DFT results

Ba2ZrSnO6 in Fm-3m by r2SCAN meta-GGA → directionally averaged linear coefficient of thermal expansion (CTE) at room temperature 6.782 ×10⁻⁶ K⁻¹, Grüneisen coefficient at a temperature of 300 K 1.407, isobaric heat capacity at room temperature 206.9 J/(mol K), entropy at 298.15 K 238.4 J/(mol K)